Calculated properties

According to r2SCAN+D3(BJ), monoclinic ordered Zr₀.₅Ti₀.₅Te₂ [No. 10] (-1% uniaxial strain along [001]) has a longest distance from Zr to its first shell of neighbours of 2.879 Å and a mean transverse strain of 0.215 %.